- Hf3Pt electrode on ZrO2: r2SCAN with HSE06 band edges (remark: a learned potential made the glass; doubtful) φBp 4.238 eV
- Hf2Co21B6 (space group Fm-3m): r2SCAN magnetic polarization J 1.10 T, spin polarisation at the Fermi level -61 %
- Ga2SrBa2 (space group P-3m1): r2SCAN ε1 at 633 nm -6.1, imaginary relative permittivity (2nk) at 633 nm 13
- InY3O6 (space group R-3): r2SCAN net magnetic moment μ 0.00 Bohr magnetons per atom